Ag2AlSnTe4 in I-4, tetragonal was studied in r2SCAN+rVV10, where its formation energy equals -0.21 eV/atom.